At the r2SCAN with HSE06 band edges level, a missing oxygen atom in AlAgGe₂O₆ (C2/c) (Wyckoff site 8f, x = 0.12, y = 0.11, z = 0.69, chemical potentials fixed by the decomposition phases) (remark: further charges may be stable) shows an E_form at the VBM (q = 0) of 2.86 eV. According to r2SCAN with HSE06 band edges, aluminum replacing magnesium in MgSe₂O₅ (Pbcn) (at the defect's most favorable μ limit) has an E_form at the VBM (q = +1) of -1.17 eV, an E_form at the VBM (q = 0) of 1.44 eV and an E_form at the VBM (q = -1) of 4.82 eV. At the r2SCAN with HSE06 band edges level, Al vacancy in Al2CS (I-42d) (in the growth that favours it most) (remark: further charges may be stable) shows an E_form at the VBM (q = -3) of 12.17 eV. According to r2SCAN with HSE06 band edges, a missing arsenic atom in chernovite (YAsO₄) (at the defect's most favorable μ limit) (remark: further charges may be stable) has an E_form at the VBM (q = +1) of 3.34 eV, an E_form at the VBM (q = 0) of 6.39 eV, an E_form at the VBM (q = -1) of 9.78 eV, an E_form at the VBM (q = -2) of 13.81 eV, an E_form at the VBM (q = -3) of 17.74 eV and an E_form at the VBM (q = -4) of 22.05 eV. At the r2SCAN+rVV10 with HSE06 band edges level, a missing sulfur atom in TiBa₂S₄ (P2₁/m) (4f position, fractional coordinates -0.01, 0.01, 0.72, optimal growth conditions for forming this defect) (remark: further charges may be stable) shows an E_form at the VBM (q = +2) of -1.26 eV, an E_form at the VBM (q = +1) of 0.27 eV and an E_form at the VBM (q = 0) of 2.76 eV. At the r2SCAN+rVV10 with HSE06 band edges level, a missing mercury atom in In₄HgP₄S (R3m) (at the defect's most favorable μ limit) shows an E_form at the VBM (q = +2) of 1.71 eV, an E_form at the VBM (q = +1) of 2.63 eV, an E_form at the VBM (q = 0) of 2.72 eV, an E_form at the VBM (q = -1) of 2.73 eV and an E_form at the VBM (q = -2) of 3.27 eV. According to r2SCAN+rVV10 with HSE06 band edges, a missing tin atom in chalcopyrite SnMgAs₂ (I-42d) (at the defect's most favorable μ limit) (remark: further charges may be stable) has an E_form at the VBM (q = +2) of 1.63 eV, an E_form at the VBM (q = +1) of 1.77 eV, an E_form at the VBM (q = 0) of 2.07 eV, an E_form at the VBM (q = -1) of 3.64 eV and an E_form at the VBM (q = -2) of 4.82 eV. At the r2SCAN+rVV10 with HSE06 band edges level, P on Si's site in orthorhombic SiS2 (Ibam) (in the growth that favours it most) shows an E_form at the VBM (q = +1) of -0.78 eV, an E_form at the VBM (q = 0) of 1.26 eV and an E_form at the VBM (q = -1) of 3.63 eV. According to r2SCAN with HSE06 band edges, a missing zinc atom in Rh₂ZnSe₄ (Fd-3m) (at the defect's most favorable μ limit) (remark: further charges may be stable) has an E_form at the VBM (q = -1) of 1.45 eV and an E_form at the VBM (q = -2) of 2.27 eV. According to r2SCAN with HSE06 band edges, Fe on Al's site in AgCd2AlS4 (I-42m) (in the growth that favours it most) has an E_form at the VBM (q = +1) of 0.50 eV, an E_form at the VBM (q = 0) of 0.38 eV and an E_form at the VBM (q = -1) of 2.35 eV. At the r2SCAN with HSE06 band edges level, chlorine replacing oxygen in ScLu₃O₆ (R-3) (18f (0.03, 0.21, 0.4), growth conditions giving the lowest defect formation energy) shows an E_form at the VBM (q = +1) of -2.89 eV, an E_form at the VBM (q = 0) of 2.08 eV and an E_form at the VBM (q = -1) of 7.77 eV. According to r2SCAN with HSE06 band edges, Zn on Be's site in BeZnGe2As4 (I-42m) (in the growth that favours it most) has an E_form at the VBM (q = 0) of 0.22 eV. According to r2SCAN with HSE06 band edges, chlorine replacing oxygen in layered perovskite TiSr₂O₄ (4e site, x = 0, y = 0, z = 0.16, in the growth limit that most favours the defect) (remark: further charges may be stable) has an E_form at the VBM (q = +1) of -2.43 eV. According to r2SCAN with HSE06 band edges, Ag vacancy in AgCuCdSiS4 (I-4) (in the growth that favours it most) has an E_form at the VBM (q = 0) of 1.08 eV and an E_form at the VBM (q = -1) of 1.23 eV. At the r2SCAN with HSE06 band edges level, a missing selenium atom in Al₂CuAgSe₄ (I-42m) (at the defect's most favorable μ limit) shows an E_form at the VBM (q = +2) of 1.60 eV, an E_form at the VBM (q = +1) of 2.60 eV, an E_form at the VBM (q = 0) of 2.08 eV, an E_form at the VBM (q = -1) of 3.14 eV and an E_form at the VBM (q = -2) of 5.01 eV. At the r2SCAN+rVV10 with HSE06 band edges level, erbium replacing silver in InAgSeS (Cc) (at the defect's most favorable μ limit) (remark: further charges may be stable) shows an E_form at the VBM (q = +2) of 0.55 eV, an E_form at the VBM (q = +1) of 1.71 eV and an E_form at the VBM (q = 0) of 2.92 eV. At the r2SCAN with HSE06 band edges level, aluminum replacing germanium in K₂GeF₆ (P-3m1) (at the defect's most favorable μ limit) (remark: further charges may be stable) shows an E_form at the VBM (q = -1) of 3.64 eV. According to r2SCAN+rVV10 with HSE06 band edges, a missing strontium atom in inverse perovskite Sr₃GeO (Pnma) (Wyckoff 4c, x = 0.01, y = 0.25, z = 0.06, in the chemical potential limit that most favors the defect) (remark: From another starting structure this defect rearranged the whole cell, so a lower form exists, its energies are upper limits, and its levels may be wrong) has an E_form at the VBM (q = 0) of 1.70 eV, an E_form at the VBM (q = -1) of 1.70 eV and an E_form at the VBM (q = -2) of 1.72 eV. According to r2SCAN with HSE06 band edges, Se on S's site in BiIrS (P213) (in the growth that favours it most) has an E_form at the VBM (q = 0) of 0.08 eV. According to r2SCAN+rVV10 with HSE06 band edges, a missing arsenic atom in Cd₂AsCl₂ (P2₁/c) (at the defect's most favorable μ limit) has an E_form at the VBM (q = -1) of 2.72 eV, an E_form at the VBM (q = -2) of 4.61 eV and an E_form at the VBM (q = -3) of 6.44 eV. At the r2SCAN with HSE06 band edges level, a missing yttrium atom in In₃YS₆ (P2₁/m) (at the defect's most favorable μ limit) (remark: further charges may be stable) shows an E_form at the VBM (q = +1) of -0.04 eV, an E_form at the VBM (q = -1) of 1.74 eV and an E_form at the VBM (q = -3) of 4.36 eV. According to r2SCAN with HSE06 band edges, an arsenic-on-zinc antisite in Zn₃LaAs₃ (Pnma) (Wyckoff 4c, x = 0.05, y = 0.25, z = 0.77, in the chemical potential limit that most favors the defect) (remark: further charges may be stable) has an E_form at the VBM (q = +1) of 1.29 eV and an E_form at the VBM (q = 0) of 1.73 eV. According to r2SCAN with HSE06 band edges, a missing strontium atom in NbSr₂N₃ (C2/c) (8f (0.24, 0.2, 0.86), growth conditions giving the lowest defect formation energy) (remark: further charges may be stable) has an E_form at the VBM (q = 0) of 3.74 eV and an E_form at the VBM (q = -2) of 6.01 eV. At the r2SCAN with HSE06 band edges level, a missing oxygen atom in double perovskite PtZnLa₂O₆ (4e site, x = 0.35, y = 0.21, z = 0.05, in the growth limit that most favours the defect) (remark: further charges may be stable) shows an E_form at the VBM (q = +2) of -0.08 eV, an E_form at the VBM (q = +1) of 0.50 eV and an E_form at the VBM (q = 0) of 1.63 eV.